Simulation summary

1. Co₂Ge₃Se₃ (R3̄, #148): DFT (r2SCAN) energy spacing of the two uppermost valence bands 0.60 eV
2. NdCrOS₂ (C2/m, #12): hybrid DFT (HSE06) (remark: 4f levels left out) calculated electronic band gap 1.20 eV
3. Ru₂Rh₃Pt₃ (Immm, #71): DFT (r2SCAN) calculated Eg^SOC 0.00 eV
4. MgO (Fm3̄m, #225): hybrid DFT (HSE06) calculated direct band gap 6.56 eV; vs measured: band gap = 7.8 eV (direct)
5. C₂₄H₂₂Mn₃N₂₈ (C2, #5): r2SCAN+rVV10 CBM effective mass 14.00 m₀
6. TiSn7O16 (Immm), N on O's site, site 8l at 0 0.19 0.12: r2SCAN with HSE06 band edges (remark: further charges may be stable) trap level Et − Ev (−1/0) 2.14 eV, trap depth Ec − Et (−1/0) 1.25 eV
7. BiClTe/SnS₂ bilayer: r2SCAN+rVV10 Eb 11.67 meV Å⁻², vertical distance between the layers 3.594 angstrom, interface dipole barrier -0.045 eV
8. CaPd₅P (P4/mmm, #123): DFT (r2SCAN) C_abs/V of a small sphere in water (400–700 nm) 17 μm²/μm³, C_abs/V of a small sphere in water (700–1350 nm) 4.7 μm²/μm³
9. HgInAsSe (R3m), at 300 K: r2SCAN+rVV10 50% thermal conductivity accumulation frequency at 100 nm grain size 48 cm^-1, 90% thermal conductivity accumulation frequency at 100 nm grain size 115 cm^-1
10. CsHI2 (I4/mcm): hybrid DFT (HSE06) formation energy -0.93 eV/atom
11. PtS₂ (R3̄m, #166), ε_biax = -3.6% in the (0001) plane, all other strains zero: TM calculated electronic band gap 0.49 eV; vs measured: unstrained PtS2 (P-3m1): band gap = 0.95 eV
12. VCu₂ (Cmcm, #63): DFT (r2SCAN) density of states within about 0.4 eV of the Fermi energy 0.755 states/eV per atom